Computed values

1. Ba5P2OSe (#36): DFT-HSE06 calculated band gap 1.25 eV
2. Cs2ReN3 (#9): DFT-r2SCAN calculated band gap 2.14 eV
3. LiMn2F9 (#150): DFT-HSE06 calculated band gap 5.14 eV
4. Rb2Se5 (P212121): DFT-HSE06 calculated band gap 1.65 eV
5. MgLa2Zn (P4/mmm): DFT-HSE06 calculated band gap 0.00 eV
6. Sc5Mg2RuRh2 (#127): DFT-r2SCAN calculated band gap 0.00 eV
7. DyInI3Br (#14): DFT-HSE06 (remark: 4f levels left out) calculated band gap 3.02 eV
8. NaTbO2 (#141): DFT-HSE06 (remark: 4f levels left out) calculated band gap 5.63 eV
9. CsNa2BSe3 (Pmmn): DFT-HSE06 calculated band gap 2.87 eV
10. Mn2SiO5 (Pnnm): DFT-HSE06 calculated band gap 2.87 eV
11. InCm2SbO7 (#74): DFT-HSE06 calculated band gap 3.29 eV
12. Ca2ZnGe2O7 (#113): DFT-HSE06 calculated band gap 4.96 eV